Compound; Symmetry; Case; Method; Calculated VBM–CBM gap [eV]; experimental value
tetragonal Mg1 Se5 Zn4; I-4; -; r2SCAN; 2.1; -
post-perovskite CaSnO3; -; +2% uniaxial strain along [100]; HSE06; 4.1; unstrained CaSnO3 (perovskite, Pnma): optical gap = 4.44 eV
Zr6PtSb2; P-62m; +2.4% biaxial strain in the (11-20) plane; PBEsol; 0.0; -
orthorhombic Ni1 O6 Pa2; Pnnm; -; HSE06; 4.5; -
rhombohedral Te8 Ti4 Zr1; R-3m; -; HSE06; 0.0; -
Ge4Sn2S3Te3; P3m1; -; B1WC; 0.5; -
(0001) trigonal Ag1 Pt2 Te3 surface; P-3m1; 5.2 Å film; HSE06; 0.8; -
orthorhombic Cr1 Fe1 Ru2; Amm2; -; r2SCAN; 0.0; -